DFT results

Calculations on orthorhombic MgV2O2(BO3) (#55) with r2SCAN+U yield a V/N of 10 Å3/atom.
Calculations on monoclinic CdZnSe2 (#8) with r2SCAN+rVV10 yield a d_NN(Zn–Se) of 2.44 Å and a d_NN(Cd–Se) of 2.62 Å.
With r²SCAN, we obtain for tetragonal CaCuBN (#129) a volume-specific absorption cross-section σ_abs/V of a small sphere in H₂O (400–700 nm) of 32 μm²/μm³ and a volume-specific absorption cross-section σ_abs/V of a small sphere in H₂O (700–1350 nm) of 11 μm²/μm³.
With r2SCAN with HSE06 band edges, we obtain for a P dopant on a Si site in tetragonal CuInSiS4 (#82) (remark: further charges may be stable) an E(+/−) - E_VBM of 2.15 eV and an E_CBM - E(+/−) of 0.57 eV.
Calculations on tetragonal RaCuSF (#129) with r2SCAN shifted to the HSE06 gap yield a theoretical energy difference ΔE (absorption onset minus band gap) of 0.11 eV, an optical absorption edge at 10 μm⁻¹ (direct transitions only) of 3.50 eV, an α_dir(589 nm) of 0.00 per μm and an ideal solar cell efficiency for a 0.5 μm thick absorber with direct absorption only of 7.3 %.
With r²SCAN, we obtain for monoclinic BaCu2F8 (#5) (remark: without LO-TO splitting) a highest phonon wavenumber at q = 0 (without LO–TO splitting) of 653 cm⁻¹.
With derived from HSE06, and from the study of self-trapping (r2SCAN, with the carrier's self-interaction removed), with any spin-orbit correction, we obtain for triclinic Mg7HfSn7GeF48 (#1) a theoretical band gap (including any spin-orbit correction) minus the self-trapped hole level depth of 1.46 eV.
With r2SCAN+rVV10, we obtain for cubic K2Sn2S3 (#199) an E_above_hull of 46 meV per atom, a cohesive energy per atom of 3.49 eV atom⁻¹, a density of 3.13 g/cm^3 and a formation enthalpy with spin-orbit coupling of -0.910 eV atom⁻¹.